DFT results

DFT (r2SCAN) gives In₃GaAl₂N₆ (space group P3m1) (+1.2% biaxial strain in the (0001) plane) a lowest optical phonon at the zone centre (negative if imaginary) of 56.45 cm⁻¹. r2SCAN with HSE06 band edges predicts that a Vac_S center in RuPS (space group P2₁/c) (in the growth that favours it most) has a formation energy with Fermi level at valence band top (charge +2) of 2.02 eV, a formation energy with Fermi level at valence band top (charge +1) of 2.44 eV, a formation energy with Fermi level at valence band top (charge 0) of 3.14 eV, a formation energy with Fermi level at valence band top (charge -1) of 4.09 eV and a formation energy with Fermi level at valence band top (charge -2) of 5.08 eV. DFT (r2SCAN) predicts that Ti₃CoAl₃Si₂ (space group P-62m) has a mean Bader charge (Ti) of 1.28 e, a mean Bader charge (Co) of -3.61 e, a mean Bader charge (Al) of 1.61 e and a mean Bader charge (Si) of -2.54 e. DFT (r2SCAN) predicts that BaRhZnIn₂ (space group P4/mmm) has a field gradient Vzz (Ba) of -0.21 ×10²¹ V/m², a field gradient's asymmetry (Ba) of 0.00, a quadrupole coupling size (Ba) of 1.22 MHz, a highest NQR line (Ba) of 0.611 MHz, a field gradient Vzz (Rh) of -1.32 ×10²¹ V/m² and a field gradient's asymmetry (Rh) of 0.00. r2SCAN+rVV10 predicts that CsYbI₃ (space group Pnma) has a field gradient Vzz (Cs) of 2.46 ×10²¹ V/m², a field gradient's asymmetry (Cs) of 0.27, a quadrupole coupling size (Cs) of 0.204 MHz, a highest NQR line (Cs) of 0.043 MHz, a field gradient Vzz (Yb) of -1.21 ×10²¹ V/m² and a field gradient's asymmetry (Yb) of 0.66. hybrid DFT (HSE06) gives interstitial N in Mg4TiN4 (space group P-1) (remark: further charges may be stable) a transition level above valence band (+3/+2) of 0.24 eV, a transition level below conduction band (+3/+2) of 2.54 eV, a transition level above valence band (+2/+1) of 0.92 eV, a transition level below conduction band (+2/+1) of 1.87 eV, a transition level above valence band (+1/0) of 1.13 eV and a transition level below conduction band (+1/0) of 1.66 eV. r2SCAN+rVV10 gives RbPr₂CuS₄ (space group Cmcm) a mean electron mass of 0.63 electron masses. r2SCAN+rVV10 gives C12H15ClN2OS (space group P-1) an energy above hull of 219 meV/atom, a cohesive energy of 4.64 eV/atom and a density of 1.39 g/cm³. DFT (r2SCAN) gives Ag₂Nb₄O₁₁ (space group Cc) an elastic constant (C46) of 8.4 GPa. r2SCAN with HSE06 band edges predicts that a Mg_Na center in Na₃BP₂ (space group P2₁/c) (site 4e at 0.26 0.71 0.18, in the growth that favours it most) (remark: further charges may be stable) has a formation energy with Fermi level at valence band top (charge +1) of -0.32 eV and a formation energy with Fermi level at valence band top (charge -1) of 4.40 eV. r2SCAN+rVV10 predicts that RbYMgBr6 (space group P-31c) has a quadrupole coupling size (Br) of 73.4 MHz and a highest NQR line (Br) of 37.4 MHz. r2SCAN+rVV10 predicts that CdIn2Se2S2 (space group P-42m) has a density of 4.99 g/cm³, an energy above competing phases of 37 meV/atom and a cohesive energy of 3.31 eV/atom.